Calculated properties

With r2SCAN, we obtain for monoclinic Ga4Hf3Sn2O16 (#12) a net magnetic moment per formula unit of 0.00 μB.